thallous nitrite (TlNO2) (P3121, no. 152) | DFT-r2SCAN (remark: has imaginary modes) | minimum phonon frequency (negative if imaginary) -13 cm⁻¹ | max. phonon frequency 1327 cm⁻¹
HfMo2O8 (P-31c) | r²SCAN+rVV10 (remark: has imaginary modes) | minimum phonon frequency (negative if imaginary) -18 cm⁻¹ | max. phonon frequency 1032 cm⁻¹
Ag3MnSc3S8 (R-3m) | DFT-r2SCAN (remark: has imaginary modes) | minimum phonon frequency (negative if imaginary) -22 cm⁻¹
BaSr2(AsO4)2 (R-3m, no. 166) | DFT-r2SCAN (remark: has imaginary modes) | minimum phonon frequency (negative if imaginary) -91 cm⁻¹ | max. phonon frequency 886 cm⁻¹ | frequency of the highest longitudinal optical (LO) mode at the Γ point 886 cm⁻¹
Bi3CuO6 (Cmc21, no. 36) | DFT-r2SCAN (remark: has imaginary modes) | minimum phonon frequency (negative if imaginary) -116 cm⁻¹
Cs4Fe3F10 (Cmce, no. 64) | r²SCAN+U (remark: has imaginary modes) | minimum phonon frequency (negative if imaginary) -261 cm⁻¹ | max. phonon frequency 490 cm⁻¹ | frequency of the highest longitudinal optical (LO) mode at the Γ point 490 cm⁻¹
GeS (Pmma) | r²SCAN+rVV10 (remark: has imaginary modes) | minimum phonon frequency (negative if imaginary) -19 cm⁻¹
Cs2Cu2Si8O19 (P21/m, no. 11) | DFT-r2SCAN (remark: has imaginary modes) | minimum phonon frequency (negative if imaginary) -20 cm⁻¹ | max. phonon frequency 1241 cm⁻¹ | frequency of the highest longitudinal optical (LO) mode at the Γ point 1241 cm⁻¹
cubic caesium lithium molybdate | DFT-r2SCAN (remark: has imaginary modes) | minimum phonon frequency (negative if imaginary) -72 cm⁻¹ | max. phonon frequency 968 cm⁻¹